Simulation summary

* rhombohedral CdIn4P4S (#160), at 300 K: r2SCAN+rVV10 force from third-order IFCs as % of that from second-order IFCs at classical thermal displacements 18, Γ_4ph as a percentage of Γ_total for heat-carrying phonons 25, Wigner coherence term as a percentage of total κ_L 0.00
* monoclinic AsMgPSi (#9), at 600 K: DFT-r2SCAN force from third-order IFCs as % of that from second-order IFCs at classical thermal displacements 23, Γ_4ph as a percentage of Γ_total for heat-carrying phonons 12, Wigner coherence term as a percentage of total κ_L 2
* BaZrF6 (P21/c), at 300 K: DFT-r2SCAN force from third-order IFCs as % of that from second-order IFCs at classical thermal displacements 17, Γ_4ph as a percentage of Γ_total for heat-carrying phonons 15, Wigner coherence term as a percentage of total κ_L 39
* tetragonal AuLi3O3 (#136), at 300 K: DFT-r2SCAN force from third-order IFCs as % of that from second-order IFCs at classical thermal displacements 19, Γ_4ph as a percentage of Γ_total for heat-carrying phonons 12, Wigner coherence term as a percentage of total κ_L 8
* triclinic Mn2Se4W (#1), at 300 K: DFT-r2SCAN force from third-order IFCs as % of that from second-order IFCs at classical thermal displacements 19, Γ_4ph as a percentage of Γ_total for heat-carrying phonons 3, Wigner coherence term as a percentage of total κ_L 3
* triclinic Ag2F5 (#2), at 300 K: DFT-r2SCAN force from third-order IFCs as % of that from second-order IFCs at classical thermal displacements 21, Γ_4ph as a percentage of Γ_total for heat-carrying phonons 21, Wigner coherence term as a percentage of total κ_L 43
* monoclinic Li3NbO4 (#13), at 300 K: DFT-r2SCAN force from third-order IFCs as % of that from second-order IFCs at classical thermal displacements 16, Γ_4ph as a percentage of Γ_total for heat-carrying phonons 13, Wigner coherence term as a percentage of total κ_L 20
* monoclinic ClNd3O8Si2 (#15), at 300 K: DFT-r2SCAN force from third-order IFCs as % of that from second-order IFCs at classical thermal displacements 14, Γ_4ph as a percentage of Γ_total for heat-carrying phonons 13, Wigner coherence term as a percentage of total κ_L 23
* ZnBeTe2 (Pmc21), at 300 K: r2SCAN+rVV10 force from third-order IFCs as % of that from second-order IFCs at classical thermal displacements 19, Γ_4ph as a percentage of Γ_total for heat-carrying phonons 10, Wigner coherence term as a percentage of total κ_L 0.00
* trigonal Mg5Se4Te (#156), at 300 K: r2SCAN+rVV10 force from third-order IFCs as % of that from second-order IFCs at classical thermal displacements 22, Γ_4ph as a percentage of Γ_total for heat-carrying phonons 18, Wigner coherence term as a percentage of total κ_L 2
* 3R-WSe2 (R3m), at 600 K: r2SCAN+rVV10 force from third-order IFCs as % of that from second-order IFCs at classical thermal displacements 17, Γ_4ph as a percentage of Γ_total for heat-carrying phonons 5, Wigner coherence term as a percentage of total κ_L 0.00
* monoclinic N2S3Sm4 (#12), at 600 K: DFT-r2SCAN force from third-order IFCs as % of that from second-order IFCs at classical thermal displacements 21, Γ_4ph as a percentage of Γ_total for heat-carrying phonons 11, Wigner coherence term as a percentage of total κ_L 5
* tetragonal Ba5Mn4Nd8O21 (#87), at 300 K: r2SCAN+U force from third-order IFCs as % of that from second-order IFCs at classical thermal displacements 15, Γ_4ph as a percentage of Γ_total for heat-carrying phonons 15, Wigner coherence term as a percentage of total κ_L 53
* tetragonal Bi2Ca4Te (#122), at 600 K: r2SCAN+rVV10 force from third-order IFCs as % of that from second-order IFCs at classical thermal displacements 27, Γ_4ph as a percentage of Γ_total for heat-carrying phonons 11, Wigner coherence term as a percentage of total κ_L 24
* NiTa2O6 (P42/mnm), at 600 K: r2SCAN+U force from third-order IFCs as % of that from second-order IFCs at classical thermal displacements 20, Γ_4ph as a percentage of Γ_total for heat-carrying phonons 21, Wigner coherence term as a percentage of total κ_L 26
* HfZrC2 (P4/mmm), at 300 K: DFT-r2SCAN force from third-order IFCs as % of that from second-order IFCs at classical thermal displacements 9, Γ_4ph as a percentage of Γ_total for heat-carrying phonons 4, Wigner coherence term as a percentage of total κ_L 0.00